Calculated properties

[HSE06] BaGeO3 (P212121), Cl on O's site, site 4a at 0.24 0.62 0.68: (1-/1+) thermodynamic transition level above the valence band edge = 3.60 eV, (1-/1+) thermodynamic transition level below the conduction band edge = 1.89 eV
[r2SCAN+rVV10 with HSE06 band edges] Sn5(BF4)F9 (P2_1/c), point defect In_Sn, 4e (0.38, 0.16, 1.0): (1-/1+) thermodynamic transition level above the valence band edge = 1.95 eV, (1-/1+) thermodynamic transition level below the conduction band edge = 2.98 eV
[DD-RSH-CAM] Cd2ZnS3 (Imm2), point defect S_Zn: (2+/3+) thermodynamic transition level above the valence band edge = 0.19 eV, (2+/3+) thermodynamic transition level below the conduction band edge = 2.77 eV, (1+/2+) thermodynamic transition level above the valence band edge = 0.61 eV, (1+/2+) thermodynamic transition level below the conduction band edge = 2.35 eV, (0/1+) thermodynamic transition level above the valence band edge = 1.33 eV, donor ionization energy (0/1+) = 1.63 eV
[DD-RSH-CAM] ordered Hg0.5Zn0.5Te (P-4m2), point defect H_i: (1-/1+) thermodynamic transition level above the valence band edge = 1.10 eV, (1-/1+) thermodynamic transition level below the conduction band edge = 0.16 eV
[HSE06] ordered Cd0.25Zn0.75S (P-43m), point defect In_Cd (remark: further charges may be stable): (0/1+) thermodynamic transition level above the valence band edge = 2.91 eV, donor ionization energy (0/1+) = 0.03 eV
[DD-RSH-CAM] 3C-GaP, point defect P_Ga: (1+/2+) thermodynamic transition level above the valence band edge = 1.10 eV, (1+/2+) thermodynamic transition level below the conduction band edge = 1.22 eV, (0/1+) thermodynamic transition level above the valence band edge = 1.43 eV, donor ionization energy (0/1+) = 0.89 eV, acceptor ionization energy (1-/0) = 2.02 eV, (1-/0) thermodynamic transition level below the conduction band edge = 0.31 eV
[HSE06] GaAlP2 (P-4m2), Si on Ga's site: (0/1+) thermodynamic transition level above the valence band edge = 2.22 eV, donor ionization energy (0/1+) = 0.07 eV
[r2SCAN+rVV10 with HSE06 band edges] rock-salt RbH (Fm-3m), point defect Li_i: (0/1+) thermodynamic transition level above the valence band edge = 3.77 eV, donor ionization energy (0/1+) = 0.13 eV
[r2SCAN with HSE06 band edges] Zn2BeO3 (Imm2), point defect Al_Zn (remark: further charges may be stable): (0/1+) thermodynamic transition level above the valence band edge = 3.52 eV, donor ionization energy (0/1+) = 0.06 eV
[r2SCAN] m-HfO2, S_O–S_O pair (remark: a level of S_O–S_O may be missing): (2+/4+) thermodynamic transition level above the valence band edge = 0.68 eV, (0/2+) thermodynamic transition level above the valence band edge = 1.72 eV, acceptor ionization energy (1-/0) = 4.66 eV
[r2SCAN with HSE06 band edges] BaPbF6 (R-3), point defect S_F (remark: further charges may be stable): acceptor ionization energy (1-/0) = 4.11 eV, (1-/0) thermodynamic transition level below the conduction band edge = 1.25 eV
[HSE06] Li3SbO4 (P2/c), point defect Sb_Li, 2e (0, 0.07, 0.25): (2+/4+) thermodynamic transition level above the valence band edge = 2.40 eV, (2+/4+) thermodynamic transition level below the conduction band edge = 2.75 eV